First-principles data

body-centered cubic Ta(110)/orthorhombic AgCu2PS4(110) was studied in r2SCAN+rVV10 (remark: this method failed a lab check: work of separation), where its ideal work of separation (W_sep) equals 3.21 J/m². monoclinic BaBiO3(10-1)/sulvanite-type Cu3TaTe4(110) was studied in r2SCAN+rVV10, where its ideal work of separation (W_sep) equals 0.84 J/m², its shortest interfacial contact distance equals 1.85 Å and its potential step due to the interface dipole equals 1.28 eV. Within r2SCAN+rVV10, hexagonal Zr5Ge3(10-10)/orthorhombic LaGaO3(100) (remark: this method failed a lab check: work of separation) is found to have an ideal work of separation (W_sep) of 3.23 J/m². W(110) in contact with baddeleyite-structured ZrO2(001) was studied in r2SCAN+rVV10 (remark: this method failed a lab check: a work of adhesion's change between two substrates), where its separation work equals 2.28 J/m², its interfacial work of adhesion (bounded above by 2γ of the metal) equals 2.28 J/m² and its Young–Dupré contact angle equals 115 °. Within r2SCAN+rVV10, Pm-3m RuAl(110) on Ama2 Sr2GeSe4(010) (remark: this method failed a lab check: work of separation) is found to have an ideal work of separation (W_sep) of 1.43 J/m². Within r2SCAN+rVV10, cubic SrCl2(110)/cubic K2PtCl6(110) is found to have an ideal work of separation (W_sep) of 0.25 J/m², a shortest interfacial contact distance of 3.08 Å and a potential step due to the interface dipole of 0.24 eV. zinc-blende BN(110)/bixbyite Gd2O3(110) was studied in r2SCAN+rVV10, where its ideal work of separation (W_sep) equals 1.89 J/m², its shortest interfacial contact distance equals 1.46 Å and its potential step due to the interface dipole equals 3.17 eV. Within r2SCAN+rVV10, CoAl(110) in contact with polar orthorhombic hafnia-structured ZrO2(100) (remark: this method failed a lab check: a work of adhesion's change between two substrates) is found to have a separation work of 1.61 J/m², an interfacial work of adhesion (bounded above by 2γ of the metal) of 1.61 J/m² and a Young–Dupré contact angle of 113 °.